cubic ZrPdCuAl in F-43m
functional: r²SCAN
states at the Fermi level per eV per atom of its element (Zr 4d): 0.72
states at the Fermi level per eV per atom of its element (Pd 4d): 0.17
states at the Fermi level per eV per atom of its element (Cu 3d): 0.15
states at the Fermi level per eV per atom of its element (Al 3p): 0.29

orthorhombic Mg6Cu2Al in Immm
functional: r²SCAN
states at the Fermi level per eV per atom of its element (Cu 3d): 0.049
states at the Fermi level per eV per atom of its element (Al 3p): 0.47

trigonal FeSnIrO6 in P-31c
functional: r2SCAN+U
states at the Fermi level per eV per atom of its element (Fe 3d): 0.020
states at the Fermi level per eV per atom of its element (Sn 5s): 0.040
states at the Fermi level per eV per atom of its element (Sn 5p): 0.021
states at the Fermi level per eV per atom of its element (Ir 5d): 1.20
states at the Fermi level per eV per atom of its element (O 2p): 0.15

Rh4Sn3P in Pm
functional: r²SCAN
states at the Fermi level per eV per atom of its element (Rh 4d): 0.46
states at the Fermi level per eV per atom of its element (Sn 5s): 0.051
states at the Fermi level per eV per atom of its element (Sn 5p): 0.34
states at the Fermi level per eV per atom of its element (P 3p): 0.35

rhombohedral CaMo6S8 in R-3
functional: r²SCAN
states at the Fermi level per eV per atom of its element (Ca 3d): 0.14
states at the Fermi level per eV per atom of its element (Mo 4d): 1.15
states at the Fermi level per eV per atom of its element (S 3p): 0.34

cubic CuPd5Te8 in F-43m
functional: r2SCAN+rVV10
states at the Fermi level per eV per atom of its element (Cu 3d): 0.21
states at the Fermi level per eV per atom of its element (Pd 4d): 0.43
states at the Fermi level per eV per atom of its element (Te 5s): 0.052
states at the Fermi level per eV per atom of its element (Te 5p): 0.65

Y3Co4Si4 in Immm
functional: r²SCAN
states at the Fermi level per eV per atom of its element (Y 4d): 0.51
states at the Fermi level per eV per atom of its element (Co 3d): 0.60
states at the Fermi level per eV per atom of its element (Si 3p): 0.30

trigonal CaMg3Al8 in P3m1
functional: r²SCAN
states at the Fermi level per eV per atom of its element (Ca 3d): 0.39
states at the Fermi level per eV per atom of its element (Al 3p): 0.31

monoclinic Zr2NiAs in P21/m
functional: r²SCAN
states at the Fermi level per eV per atom of its element (Zr 4d): 0.83
states at the Fermi level per eV per atom of its element (Ni 3d): 0.51
states at the Fermi level per eV per atom of its element (As 4s): 0.008
states at the Fermi level per eV per atom of its element (As 4p): 0.071

La6RuSb2 in P-62m
functional: r2SCAN+rVV10
states at the Fermi level per eV per atom of its element (La 5d): 0.84
states at the Fermi level per eV per atom of its element (La 4f): 0.077
states at the Fermi level per eV per atom of its element (Ru 4d): 0.41
states at the Fermi level per eV per atom of its element (Sb 5s): 0.016
states at the Fermi level per eV per atom of its element (Sb 5p): 0.10

Hf5PdSn3 in P63/mcm
functional: r²SCAN
states at the Fermi level per eV per atom of its element (Hf 5d): 0.93
states at the Fermi level per eV per atom of its element (Pd 4d): 0.19
states at the Fermi level per eV per atom of its element (Sn 5s): 0.015
states at the Fermi level per eV per atom of its element (Sn 5p): 0.11

tetragonal MnGeAsO in P4/nmm
functional: r2SCAN+rVV10
states at the Fermi level per eV per atom of its element (Mn 3d): 0.76
states at the Fermi level per eV per atom of its element (Ge 4s): 0.12
states at the Fermi level per eV per atom of its element (Ge 4p): 0.044
states at the Fermi level per eV per atom of its element (As 4s): 0.010
states at the Fermi level per eV per atom of its element (As 4p): 0.37
states at the Fermi level per eV per atom of its element (O 2p): 0.11

tetragonal MnPd6Cu in P4/mmm
functional: r²SCAN
states at the Fermi level per eV per atom of its element (Mn 3d): 0.15
states at the Fermi level per eV per atom of its element (Pd 4d): 1.04
states at the Fermi level per eV per atom of its element (Cu 3d): 0.19

orthorhombic YPO in Pnma
functional: r²SCAN
states at the Fermi level per eV per atom of its element (Y 4d): 0.001
states at the Fermi level per eV per atom of its element (P 3p): 0.003
states at the Fermi level per eV per atom of its element (O 2p): 0.00

orthorhombic MgRuPtGa in Pmmm
functional: r²SCAN
states at the Fermi level per eV per atom of its element (Ru 4d): 0.74
states at the Fermi level per eV per atom of its element (Pt 5d): 0.12
states at the Fermi level per eV per atom of its element (Ga 4s): 0.018
states at the Fermi level per eV per atom of its element (Ga 4p): 0.14

orthorhombic Cu6Al5 in Cmmm
functional: r²SCAN
states at the Fermi level per eV per atom of its element (Cu 3d): 0.061
states at the Fermi level per eV per atom of its element (Al 3p): 0.24

TaSb2 in I4/mcm
functional: r²SCAN
states at the Fermi level per eV per atom of its element (Ta 5d): 1.01
states at the Fermi level per eV per atom of its element (Sb 5s): 0.044
states at the Fermi level per eV per atom of its element (Sb 5p): 0.23

orthorhombic FrCm2Cl8 in Cmmm
functional: r2SCAN+rVV10
states at the Fermi level per eV per atom of its element (Cm 6d): 0.002
states at the Fermi level per eV per atom of its element (Cm 5f): 0.004
states at the Fermi level per eV per atom of its element (Cl 3p): 0.055

trigonal Pt3Rh2Se10 in P-3m1
functional: r2SCAN+rVV10
states at the Fermi level per eV per atom of its element (Pt 5d): 0.065
states at the Fermi level per eV per atom of its element (Rh 4d): 0.51
states at the Fermi level per eV per atom of its element (Se 4p): 0.31

monoclinic La4Sb3S in P2/c
functional: r2SCAN+rVV10
states at the Fermi level per eV per atom of its element (La 5d): 0.43
states at the Fermi level per eV per atom of its element (La 4f): 0.068
states at the Fermi level per eV per atom of its element (Sb 5s): 0.002
states at the Fermi level per eV per atom of its element (Sb 5p): 0.082
states at the Fermi level per eV per atom of its element (S 3p): 0.035

monoclinic Sc6CO5 in C2/m
functional: r²SCAN
states at the Fermi level per eV per atom of its element (Sc 3d): 0.54
states at the Fermi level per eV per atom of its element (C 2p): 0.046
states at the Fermi level per eV per atom of its element (O 2p): 0.050

orthorhombic CaPtZn2 in Pnma
functional: r²SCAN
states at the Fermi level per eV per atom of its element (Ca 3d): 0.44
states at the Fermi level per eV per atom of its element (Pt 5d): 0.17
states at the Fermi level per eV per atom of its element (Zn 3d): 0.009

trigonal Cs2RbNiBr6 in P-3m1
functional: r2SCAN+U+rVV10
states at the Fermi level per eV per atom of its element (Ni 3d): 0.19
states at the Fermi level per eV per atom of its element (Br 4p): 0.34

CeCrOSe2 in C2/m
functional: r²SCAN
states at the Fermi level per eV per atom of its element (Ce 5d): 0.025
states at the Fermi level per eV per atom of its element (Ce 4f): 1.96
states at the Fermi level per eV per atom of its element (Cr 3d): 0.13
states at the Fermi level per eV per atom of its element (O 2p): 0.005
states at the Fermi level per eV per atom of its element (Se 4p): 0.039